C$_{10}$H$_8$O$_2$ [P2$_1$, monoclinic] / r²SCAN+rVV10 / rigidity modulus: 6.5 GPa / Young's modulus E: 16.6 GPa / Poisson's coefficient ν: 0.29 / ρ: 1.48 g/cm3 / bulk modulus B: 12.7 GPa / universal elastic anisotropy index: 3.4